Formula & Symmetry & Functional & Bulk modulus [GPa] \\
\hline
rhombohedral ZnBaF$_6$ & R$\bar{3}$m & r2SCAN & 56 \\
orthorhombic Ir$_2$MgCa$_2$ & Immm & r2SCAN & 81 \\
monoclinic PtNiCa$_2$O$_6$ & C2/m & r2SCAN+U & 141 \\
RuBe4Al & F-43m & PBEsol & 175 \\
orthorhombic VLiN$_2$ & Pna2$_1$ & r2SCAN & 87 \\
monoclinic Mo$_2$P & P2$_1$/m & r2SCAN & 245 \\
tetragonal PtV$_8$ & I4/mmm & PBEsol & 216 \\
Bi2RuSbO6(SeO4)2 & P-31c & r2SCAN+rVV10 & 32 \\
TiRh3 & Pm-3m & r2SCAN & 253 \\
Sr9Ge5 & P63/m & r2SCAN & 32 \\
orthorhombic Al$_2$NiYb & Cmcm & r2SCAN & 79 \\
Co4CuGa11 & P2/m & r2SCAN & 113 \\